According to HSE06, FeS2Tl (#46) has a unit cell volume of 410.7 Å³ and a number of atoms in the cell of 16. According to r²SCAN+rVV10, CsTlGe2Te3 (P213) has a unit cell volume (Z = 4) of 1060 Å³. According to GGA-PBEsol, La3GaN4 (Pm-3m) has a unit cell volume of 133.2 Å³ and a number of formula units Z of 1. According to GGA-PBEsol, Ni2PtAg5 (Cmmm) has a unit cell volume of 237.6 Å³ and a number of formula units Z of 2. At the MACE-MPA-0 (machine-learned potential) level, As2Ga3Sb (#119) shows a unit cell volume of 308.2 Å³ and a number of formula units Z of 2. According to r²SCAN+U+rVV10, Cr2F12Rb (#1) has a unit cell volume (15 atoms) of 199.3 Å³. At the r²SCAN+U level, Ni2O5Sc2 (#2) shows a unit cell volume of 730.1 Å³ and a number of formula units Z of 8. According to HSE06, CaN3O3Ta2Y (#146) has a unit cell volume (hexagonal axes, Z = 3) of 375.0 Å³ and a volume per atom of 12.50 Å³. At the OFR2 level, Ca2Pd4SiGeAs2 (Amm2) shows a unit cell volume of 362.5 Å³ and a number of formula units Z of 2. According to CHGNet 0.3.0 (machine-learned potential), Hf2Ag (I4/mmm) (remark: doubtful: it relaxed to a cell whose proportions differ from the given one's by over 8%) has a unit cell volume (6 atoms) of 123.2 Å³. According to GGA-PBEsol, As2GaN4Sb5 (#157) has a unit cell volume (12 atoms) of 238.2 Å³. At the r²SCAN level, HfSi4Ta4V (#83) shows a unit cell volume of 155.4 Å³, a number of formula units Z of 1 and a volume per atom of 15.54 Å³. According to GGA-PBEsol, rock-salt TaC (Fm-3m) has a unit cell volume (8 atoms) of 87.73 Å³ and a volume per atom of 10.97 Å³. At the PET-OMat-S (machine-learned potential) level, Al2HfIr (#63) shows a unit cell volume (Z = 4) of 271.7 Å³. At the r²SCAN level, F7InLuRb (#173) shows a unit cell volume (20 atoms) of 320.2 Å³. At the r²SCAN level, CuO4Y2 (#64) shows a unit cell volume of 348.5 Å³ and a number of atoms in the cell of 28. According to r²SCAN, CLu2Sn (#194) has a unit cell volume (Z = 2) of 165.3 Å³. According to GGA-PBEsol, Ag2MnGaSe4 (C2) has a unit cell volume (Z = 2) of 383.9 Å³. At the r²SCAN level, HfS2Tl (#194) shows a unit cell volume (Z = 2) of 200.0 Å³. According to vdW-DF-cx, Sb (antimony) (#221) has a unit cell volume (1 atom) of 29.37 Å³. According to GGA-PBEsol, BiGe2InSe5 (#8) has a unit cell volume (Z = 2) of 458.6 Å³ and a volume per atom of 25.48 Å³. According to r²SCAN, ScNbP2 (P63/mmc) has a unit cell volume of 137.3 Å³ and a number of formula units Z of 2. At the HSE06 level, CsIF6 (cesium hexafluoroiodate(V)) (#148) shows a unit cell volume (hexagonal axes, 24 atoms) of 486.9 Å³ and a volume per atom of 20.29 Å³. According to r²SCAN+rVV10, NiAgZnBi2 (Cm) has a unit cell volume (Z = 8) of 833.2 Å³.